Task: estimate the PET-MAD-S 1.6 (machine-learned potential) result for Te1 Zn1.
Answer: unit cell volume (Z = 4) 228.1 Å³

Q: What does DFT-PBEsol give for Ga1 Zr2 (space group I4/mcm)?
A: The volume of the unit cell is 236.8 Å³, the number of atoms in the cell is 12 and the volume per atom is 19.73 Å³.

Task: estimate the DFT-PBEsol result for ScInN2 (space group Cm).
Answer: cell volume (24 atoms) 285.9 Å³

Q: What does PET-OMAD-S+D3(BJ) (machine-learned potential) give for Ag1 Se2 Y1 (space group P-3m1)?
A: The unit cell volume is 87.93 Å³ and the number of atoms in the cell is 4.

Task: estimate the r²SCAN+rVV10 result for I5 Sb1 Sr2 Te1 (space group C2/m).
Answer: unit cell volume 1530 Å³ and number of formula units Z 4

Task: estimate the SevenNet-0 (machine-learned potential) result for Ni2CoPd (space group P-6m2).
Answer: unit cell volume 48.67 Å³ and number of atoms in the cell 4

Task: estimate the DFT-HSE06 result for Cd3 Pb2 Se4 Te1 (space group R3m).
Answer: volume of the unit cell (hexagonal axes) 1027 Å³ and number of atoms in the cell 30

Task: estimate the GAM result for MgPd5Cd2 (space group I4/mmm) (remark: doubtful: it relaxed to a cell whose proportions differ from the given one's by over 8%).
Answer: conventional cell volume 277.8 Å³, number of formula units Z 2 and volume per atom 17.37 Å³

Q: What does DFT-r2SCAN give for Co3 Cu5 Mn2 S8 (space group I-42m)?
A: The cell volume V is 616.3 Å³ and the number of formula units Z is 2.

Q: What does r²SCAN+rVV10 give for Ca3 Nb2 O9 Sr1 (space group P-3m1)?
A: The volume of the conventional unit cell is 222.9 Å³, the number of formula units Z is 1 and the volume per atom is 14.86 Å³.

Q: What does DFT-r2SCAN give for Ta5 Ti1 W2 (space group I4/mmm)?
A: The conventional cell volume (16 atoms) is 277.3 Å³ and the volume per atom is 17.33 Å³.

Task: estimate the revPBE result for beta-Co.
Answer: conventional cell volume 44.35 Å³, number of atoms in the cell 4 and volume per atom 11.09 Å³

Task: estimate the PET-OMAD-S (machine-learned potential) result for N3 Sc4 Se1 (space group Pm-3m).
Answer: unit cell volume 106.9 Å³ and number of atoms in the cell 8

Q: What does SCAN give for ε-TaN (space group P-62m)?
A: The conventional cell volume is 67.63 Å³ and the number of atoms in the cell is 6.

Q: What does HSEsol give for As2 Se2 Sr1 Te8 (space group C222<sub>1</sub>)?
A: The cell volume V is 1676 Å³ and the number of atoms in the cell is 52.

Q: What does PET-OMat-S (machine-learned potential) give for Mn1 Rh2 Si1 (space group I4/mmm)?
A: The unit cell volume (Z = 2) is 106.6 Å³ and the volume per atom is 13.32 Å³.

Task: estimate the PET-OMat-S+D3(BJ) (machine-learned potential) result for Cd2 S3 Zn1 (space group Cmc2<sub>1</sub>).
Answer: unit cell volume (24 atoms) 554.8 Å³

Q: What does DFT-r2SCAN give for Ba1 Na4 Sb2 (space group R-3m)?
A: The conventional cell volume (hexagonal axes) is 663.8 Å³ and the number of atoms in the cell is 21.

Task: estimate the PET-MAD-S 1.6 (machine-learned potential) result for HfTiSi4 (space group C2/m).
Answer: volume of the unit cell 364.0 Å³ and number of formula units Z 4

Task: estimate the DFT-PBEsol result for tetragonal SrZrO3 (space group I4/mcm).
Answer: volume of the conventional unit cell (20 atoms) 274.9 Å³

Q: What does SCAN give for A15 V<sub>3</sub>Sn (space group Pm-3n)?
A: The unit-cell volume (Z = 2) is 119.0 Å³.

Task: estimate the DFT-PBEsol result for Ag.
Answer: unit cell volume 66.58 Å³, number of atoms in the cell 4 and volume per atom 16.65 Å³

Task: estimate the DFT-PBEsol result for Be1 Cd1 O2 (space group Pmn2<sub>1</sub>).
Answer: conventional cell volume (Z = 2) 82.12 Å³

Q: What does PET-MAD-S 1.6 (machine-learned potential) give for Al1 Hf5 (space group Cmmm)?
A: The unit cell volume (12 atoms) is 251.8 Å³.

Q: What does DFT-PBE give for Pt1 S1 Se1 (space group P2<sub>1</sub>/c) (remark: doubtful: it relaxed to a cell whose proportions differ from the given one's by over 8%)?
A: The cell volume V is 290.0 Å³ and the number of atoms in the cell is 12.

Task: estimate the r²SCAN+rVV10 result for Co1 Fe2 Pt3 (space group P2/m).
Answer: unit cell volume (Z = 1) 81.60 Å³ and volume per atom 13.60 Å³

Q: What does DFT-r2SCAN give for Mg3Ir2P2 (space group Cmcm)?
A: The unit cell volume (28 atoms) is 456.1 Å³ and the volume per atom is 16.29 Å³.

Q: What does r²SCAN+U give for Cl4 Cr1 V1 (space group C2/c)?
A: The cell volume (24 atoms) is 556.1 Å³.

Task: estimate the r²SCAN+rVV10 result for Al1 O4 P1 (space group I-4).
Answer: cell volume 1116 Å³, number of formula units Z 10 and volume per atom 18.60 Å³

Task: estimate the DFT (LDA) result for H1 K1 (space group R3m).
Answer: unit-cell volume (hexagonal axes, Z = 6) 244.7 Å³

Task: estimate the DFT-PBEsol result for MgCd3SeTe3 (space group Amm2).
Answer: volume of the unit cell (16 atoms) 518.7 Å³ and volume per atom 32.42 Å³

Q: What does DFT-r2SCAN give for Ge1 Ni3 Pb1 S2 (space group R-3m)?
A: The unit cell volume (hexagonal axes, 21 atoms) is 346.7 Å³ and the volume per atom is 16.51 Å³.